Computed values

r2SCAN, against HSE06's band edges run on zinc-blende cadmium(II) telluride, Cl at an interstitial site finished: donor level below the CBM = 0.84 eV, acceptor transition level relative to the valence band maximum = 0.67 eV, min(ET − EV, EC − ET) for the deepest defect level = 0.67 eV
r2SCAN+rVV10, against HSE06's band edges run on ordered MgTe0.5Se0.5 (R3m), Sb-on-Te substitution finished: donor level below the CBM = 2.12 eV, acceptor transition level relative to the valence band maximum = 1.28 eV, min(ET − EV, EC − ET) for the deepest defect level = 1.28 eV, defect luminescence band maximum = 0.91 eV, classical barrier for nonradiative carrier capture = 0.46 eV
r2SCAN+rVV10, against HSE06's band edges run on BeSiB2As4 (I-4), H at an interstitial site finished: donor level below the CBM = 0.73 eV, acceptor transition level relative to the valence band maximum = 0.70 eV, min(ET − EV, EC − ET) for the deepest defect level = 0.70 eV, formation energy of interstitial H⁺ with the Fermi level at the valence band maximum = 1.72 eV
a hydrogen-like model (on r2SCAN+rVV10's band mass) run on ordered Mg0.25Hg0.5Cd0.25Se (I-42m), Li at an interstitial site (remark: a hydrogen-like estimate) finished: donor level below the CBM = 0.01 eV, min(ET − EV, EC − ET) for the deepest defect level = 0.01 eV